Computed values

Calculations on Mg$_{2}$HgZn$_{2}$O$_{5}$ (#160) with PBE yield a cell volume V (hexagonal axes) of 399.0 Å³, a number of atoms in the cell of 30 and a volume per atom of 13.30 Å³.
Calculations on Ti$_{5}$Ir$_{3}$ (#123) with HISS yield a unit cell volume of 119.4 Å³, a number of atoms in the cell of 8 and a volume per atom of 14.92 Å³.
With PET-OMat-S (machine-learned potential), we obtain for MnCoPtPd (Pmm2) a volume of the conventional unit cell of 56.31 Å³ and a number of atoms in the cell of 4.
Calculations on Ga$_{3}$AlP$_{3}$Sb (#25) with PBE+D3 yield a volume of the unit cell of 182.1 Å³ and a number of atoms in the cell of 8.